Simulation summary

Calculations on NbGe2 on ZnS(110) with r²SCAN with HSE06 band edges (remark: this method failed a lab check: a barrier's change between two contacts on one III–V crystal; this method failed a lab check: a barrier's change between two nitrides or other such compounds on Si or Ge) yield a Schottky barrier to the conduction band of 1.66 eV and a Schottky barrier to the valence band of 1.70 eV. With r²SCAN with HSE06 band edges, we obtain for Sb on AlGaSb2(001) (remark: this method failed a lab check: a barrier's change between two contacts on one III–V crystal; this method failed a lab check: a barrier's change between two nitrides or other such compounds on Si or Ge) a Schottky barrier to the conduction band of 0.455 eV and a Schottky barrier to the valence band of 0.392 eV. Calculations on Rh(111)/AlN(10−10) (wurtzite structure) with r²SCAN+rVV10 with HSE06 band edges yield a Schottky barrier to the conduction band of 3.45 eV. Calculations on NiAl(110) on SiC(10−10) (4H structure) with r²SCAN+rVV10 with HSE06 band edges yield a Schottky barrier to the conduction band of 1.69 eV. Calculations on a hexagonal HfB<sub>2</sub>(10-11)/tetragonal AgInS<sub>2</sub>(101) stack with r²SCAN+rVV10 with HSE06 band edges (remark: this method failed a lab check: a barrier's change between two metals on one substrate) yield a Schottky barrier to the conduction band of 0.137 eV and a Schottky barrier to the valence band of 1.32 eV. With r²SCAN with HSE06 band edges, we obtain for Mo3Si on Si(110) (remark: this method failed its lab check) a Schottky barrier to the conduction band of 0.52 eV and a Schottky barrier to the valence band of 0.60 eV. With r²SCAN+rVV10 with HSE06 band edges, we obtain for a hexagonal Ru(10-10)/B1 MgO(100) stack (remark: this method failed a lab check: a barrier's change between two metals on one substrate) a Schottky barrier to the conduction band of 3.35 eV and a Schottky barrier to the valence band of 3.34 eV. Calculations on CdZnTe<sub>2</sub>(110) contacted by Zr<sub>2</sub>Si with r²SCAN with HSE06 band edges (remark: this method failed its lab check) yield a Schottky barrier to the conduction band of 0.65 eV and a Schottky barrier to the valence band of 0.83 eV. With r²SCAN+rVV10 with HSE06 band edges, we obtain for Fm-3m NbN(100) on Fm-3m NaF(100) (remark: this method failed a lab check: a barrier's change between two metals on one substrate) a Schottky barrier to the conduction band of 1.04 eV and a Schottky barrier to the valence band of 7.79 eV. Calculations on InP(100) contacted by MoSi<sub>2</sub> with r²SCAN with HSE06 band edges (remark: this method failed a lab check: a barrier's change between two contacts on one III–V crystal; this method failed a lab check: a barrier's change between two nitrides or other such compounds on Si or Ge) yield a Schottky barrier to the conduction band of 0.408 eV and a Schottky barrier to the valence band of 0.928 eV. Calculations on a cubic ZrB<sub>12</sub>(110)/cubic HfO<sub>2</sub>(110) stack with r²SCAN+rVV10 with HSE06 band edges (remark: this method failed a lab check: a barrier's change between two metals on one substrate) yield a Schottky barrier to the conduction band of 1.54 eV and a Schottky barrier to the valence band of 3.89 eV. Calculations on NiSi<sub>0.5</sub>Ge<sub>0.5</sub>(010)//Si<sub>0.5</sub>Ge<sub>0.5</sub>(001) interface, Al on Ge/Si site (incorporated dose: 1.62x10^14 at/cm2) with HSE06 (remark: an idealized interface; the same calculation in r2SCAN failed its lab check) yield an electron SBH of 0.76 eV and a p-type Schottky barrier height of 0.16 eV.